K2SCl4I2 (I4/mmm) by DFT-r2SCAN -> unit cell volume (Z = 2) 552.1 Å³
Mo3WS8 (#44) by rev-vdW-DF2 -> unit cell volume 429.1 Å³, number of formula units Z 2
BiScO3 (#140) by DFT-PBE -> unit-cell volume (Z = 4) 311.1 Å³
B2 InPd by DFT-PBEsol -> unit cell volume (2 atoms) 34.29 Å³, volume per atom 17.14 Å³
RuMoNb6 (#47) by DFT-PBEsol -> unit cell volume 132.9 Å³, number of formula units Z 1
WC-type vanadium nitride by DFT-PBEsol -> unit-cell volume (2 atoms) 16.67 Å³, volume per atom 8.334 Å³
PdRh2Cu4Cr (#115) by DFT-PBEsol -> unit cell volume (8 atoms) 99.87 Å³
GaFeCuO4 (#15) by DFT-r2SCAN -> unit-cell volume 291.2 Å³, number of formula units Z 4, volume per atom 10.40 Å³